Calculated properties

crystal	space group	case	method	remark	a-axis drift mobility (300 K) [cm2/V·s]	drift mobility along the c axis at 300 K [cm2/V·s]
rhombohedral tungsten(IV) sulfide	-	positive charge carriers (holes)	PBEsol on HSE06 bands	The mobility isn't shown to be converged with the carriers' mesh of wavevectors	660	330
2H-MoS2	P63/mmc	electrons	PBEsol on HSE06 bands with spin–orbit coupling	The mobility isn't shown to be converged with the carriers' mesh of wavevectors	200	14